Calculated properties

## GdZr6WO16 (I422)
HSEsol results
unit-cell volume: 527.0 Å³
number of atoms in the cell: 48

## monoclinic Hf12BaC3N12 (C2/m)
DFT (r2SCAN) results
unit-cell volume (Z = 2): 794.1 Å³

## orthorhombic Bi2PtSr (Cmmm)
OFR2 results
unit-cell volume (8 atoms): 232.4 Å³

## monoclinic BaNCSCl (P2_1/m)
MACE-MPA-0+D3(BJ) (machine-learned potential) results
unit-cell volume: 236.2 Å³
number of formula units Z: 2

## tetragonal Cu2CaSiS4 (I-42m)
hybrid DFT (HSE06) results
unit-cell volume (Z = 2): 319.9 Å³

## tetragonal SnCd2Yb (P4/mmm)
BEEF-vdW results
unit-cell volume: 102.1 Å³
number of formula units Z: 1

## Ag8GeS6 (Pna21)
HSEsol results
unit-cell volume (Z = 4): 1169 Å³

## trigonal Ba3P2O2Te6 (P-3m1)
DFT-PBEsol results
unit-cell volume (Z = 1): 424.7 Å³
volume per atom: 32.67 Å³

## tetragonal AlIn4AsSb4 (I-4m2)
MS-B86bl results
unit-cell volume: 662.3 Å³
number of formula units Z: 2
volume per atom: 33.12 Å³

## orthorhombic NiFe3B2 (Fmm2)
DFT (LDA) results
unit-cell volume: 199.4 Å³
number of atoms in the cell: 24

## Ru2CoAl2 (I4/mmm)
PET-OMat-S (machine-learned potential) results
unit-cell volume (Z = 2): 134.7 Å³

## monoclinic HgPbSn3Se5 (Cm)
MACE-MPA-0 (machine-learned potential) results
remark: doubtful: the cells may differ in a second way, such as a distortion that only some of them made, so their differences needn't come from the stated change
unit-cell volume: 548.4 Å³
number of formula units Z: 2